Compound; Symmetry; Theory; Result
Rb2Li3GaO4; Ibam; r2SCAN meta-GGA; "field gradient Vzz (Rb) -1.87 ×10²¹ V/m²; field gradient's asymmetry (Rb) 0.48; quadrupole coupling size (Rb) 6.04 MHz; highest NQR line (Rb) 3.14 MHz; field gradient Vzz (Ga) 5.99 ×10²¹ V/m²; field gradient's asymmetry (Ga) 0.01"
PdAuSe2; R-3m; r2SCAN meta-GGA; "field gradient Vzz (Se) 3.31 ×10²¹ V/m²; field gradient's asymmetry (Se) 0.00"
Tl3PaPu3Se8; R-3m; r2SCAN+rVV10; "field gradient Vzz (Tl) -5.21 ×10²¹ V/m²; field gradient's asymmetry (Tl) 0.17"
La3MgAlTe7; P63; r2SCAN+rVV10; "field gradient Vzz (La) -6.74 ×10²¹ V/m²; field gradient's asymmetry (La) 0.68; quadrupole coupling size (La) 33.6 MHz; highest NQR line (La) 6.84 MHz; field gradient Vzz (Mg) 0.061 ×10²¹ V/m²; field gradient's asymmetry (Mg) 0.00"